DFT results

1. tetragonal Co3Pd5 (P4/mmm), -3% biaxial strain in the (001) plane: LDA total magnetic moment per atom 0.88 Bohr magnetons per atom
2. monoclinic AlFO4Se (C2/c), at 600 K: r2SCAN frequency ω at which the normalized cumulative κ_L reaches 50% 97 cm⁻¹, frequency ω at which the normalized cumulative κ_L reaches 90% 391 cm⁻¹
3. rhombohedral HITeTh (R3m), at 300 K: r2SCAN+rVV10 cubic anharmonic force as a percentage of the harmonic force at classical thermal displacements 17, percentage share of four-phonon interactions in the scattering of heat-conducting phonons 6, 100 × κ_C/(κ_P + κ_C) 0.00
4. orthorhombic InOSnY4 (Cmcm): r2SCAN Bader partial charge averaged over Y sites 1.55 e, Bader partial charge averaged over In sites -2.35 e, Bader partial charge averaged over Sn sites -2.30 e, Bader partial charge averaged over O sites -1.54 e
5. monoclinic BiF8Sb (P2_1/m): r2SCAN+rVV10 enthalpy of formation -2.56 eV per atom
6. orthorhombic RuTi3 (Immm): optB86b-vdW V/N 15.4 Å3/atom
7. orthorhombic CrF4Sb (Pmn2_1): r2SCAN+U shifted to the HSE06 gap computed E_onset − E_g 0.45 eV, direct optical absorption onset E_onset at 10 μm⁻¹ 2.19 eV, direct absorption coefficient at 589 nm 0.00 per μm, ideal solar cell efficiency η (thickness L = 0.5 μm, direct absorption) 14.5 %
8. tetragonal C2Ge7Sn (I-4m2): vdW-DF3-opt1 V/N 19.2 Å3/atom
9. orthorhombic MoNa2O8PYb (Ibca): r2SCAN 5d orbital population per Yb atom (occupied states) 1.2, DOS-weighted average of E − E_VBM over occupied Yb 5d states -3.44 eV, 4f orbital population per Yb atom (occupied states) 13, DOS-weighted average of E − E_VBM over occupied Yb 4f states -1.21 eV, 4d orbital population per Mo atom (occupied states) 3.4, DOS-weighted average of E − E_VBM over occupied Mo 4d states -3.70 eV
10. α-anhydrous magnesium sulfate(112) surface, top layer O, then O and O: r2SCAN outward shift δz of outer O atoms with respect to mid-slab -0.08 angstrom
11. KTbS2 (R-3m), K on Tb's site, in the growth that favours it most: r2SCAN+rVV10 with HSE06 band edges (remark: further charges may be stable) formation energy in the -1 charge state with the Fermi level at the valence band maximum 2.96 eV, formation energy in the -2 charge state with the Fermi level at the valence band maximum 3.95 eV
12. monoclinic calcium wolframate (P2/c): r2SCAN centroid of the Ca-projected phonon DOS 217 cm⁻¹, centroid of the W-projected phonon DOS 192 cm⁻¹, centroid of the O-projected phonon DOS 464 cm⁻¹